Simulation summary

r²SCAN run on NiCo3 (Pmm2) finished: magnetic moment per formula unit = 6.05 μB
r²SCAN run on BiLa3O6 (Ia-3) finished: magnetic moment = 0.00 μB/formula unit
HSE06 run on CuO (cupric oxide) (I4/mmm) finished: total magnetic moment = 0.00 μB per formula unit
r²SCAN run on YNaGeSe4 (P2_1) finished: magnetic moment per formula unit = 0.00 μB
r²SCAN run on Ru8VSi7 (Pm-3m) finished: magnetic moment = 0.00 μB/formula unit
r²SCAN run on Cr5CsSe8 (C2/m) finished: total spin moment = 15.00 μB/formula unit
LAK run on Ga3Co (P4_2/mnm) finished: magnetic moment = 1.0 μB/formula unit
r²SCAN+rVV10 run on Y4CI5 (C2/m) finished: magnetic moment = 0.00 μB per formula unit
r²SCAN+U run on Os4Cd3CuO13F (Cm) finished: net magnetic moment per formula unit = 0.29 μB
PBE+U run on NiYCsF6 (Imma) finished: total magnetic moment per formula unit = 0.00 μB
rMS-RPBEl run on ScGdSb (P4/nmm) finished: magnetic moment = 7.11 μB/formula unit
r²SCAN run on Na6HgF12 (R-3) finished: total spin moment = 4.00 μB per formula unit